Simulation summary

Crystal & Space group & Functional & Remark & Result \\
\hline
La2Pd6P3 & #189 & PBEsol & - & conventional cell volume 193.3 Å³; number of formula units Z 1 \\
La2ScInO6 & #148 & CAM-B3LYP & - & cell volume (hexagonal axes) 411.4 Å³; number of atoms in the cell 30 \\
W4S3Se5 & #6 & GFN1-xTB (tight binding) & doubtful: it relaxed to a cell whose proportions differ from the given one's by over 8% & cell volume V (12 atoms) 216.6 Å³ \\
Pt2Pd3RuSi3 & #6 & PBEsol & - & volume of the conventional unit cell (Z = 1) 127.3 Å³ \\
CsBaHgBi & F-43m & WC & - & cell volume (Z = 4) 628.7 Å³ \\
NaCd2GaTe4 & #31 & r2SCAN & - & conventional cell volume 559.2 Å³; number of formula units Z 2 \\
Sn4SiGe3 & #160 & HSE06 & - & volume of the conventional unit cell (hexagonal axes) 682.4 Å³; number of atoms in the cell 24 \\
Fe2OsAlGe2 & #107 & r2SCAN & - & unit cell volume (12 atoms) 171.2 Å³ \\
MgCd7Ga & #42 & SevenNet-l3i5 (machine-learned potential) & - & cell volume V 801.5 Å³; number of atoms in the cell 36 \\
CaPdZnGa2 & #119 & r2SCAN & - & cell volume (10 atoms) 188.3 Å³ \\
MgB2C2 & #164 & rSCAN & - & volume of the unit cell (Z = 1) 36.59 Å³ \\
KTl2SeF & #11 & r2SCAN+rVV10 & - & unit-cell volume 275.4 Å³; number of atoms in the cell 10 \\
Ti4ZnInN2 & #187 & PET-MAD-S 1.6 (machine-learned potential) & - & cell volume 109.0 Å³; number of atoms in the cell 8 \\
Na2Li3AuS3 & #39 & r2SCAN & - & unit-cell volume (36 atoms) 688.0 Å³ \\
Co2IrAl4 & #166 & r2SCAN & - & unit-cell volume (hexagonal axes) 280.8 Å³; number of formula units Z 3; volume per atom 13.37 Å³ \\
BeZnCd2SeTe3 & #38 & MS-B86bl & - & conventional cell volume (Z = 2) 461.5 Å³ \\
Ag2SnTe2S & #36 & r2SCAN+rVV10 & - & unit cell volume 709.7 Å³; number of atoms in the cell 24 \\
Sb2AlP2As & #139 & BEEF-vdW & - & cell volume V (Z = 2) 255.9 Å³ \\
HfVN2 & #59 & PBE & - & unit-cell volume 81.66 Å³; number of atoms in the cell 8; volume per atom 10.21 Å³ \\
BaLiIn3 & #119 & r2SCAN & - & unit cell volume (10 atoms) 289.6 Å³ \\
KCuHfSe3 & #63 & HSE06 & - & unit-cell volume 584.9 Å³; number of atoms in the cell 24 \\
Pb2ZrNbO6 & P4/mmm & SevenNet-0 (machine-learned potential) & - & cell volume (Z = 1) 144.1 Å³ \\
TiWSbAs3 & #12 & r2SCAN & - & cell volume V 448.1 Å³; number of atoms in the cell 24; volume per atom 18.67 Å³ \\
NbW3S6Se2 & #156 & PBE+D3(BJ) & - & unit cell volume (Z = 1) 218.8 Å³ \\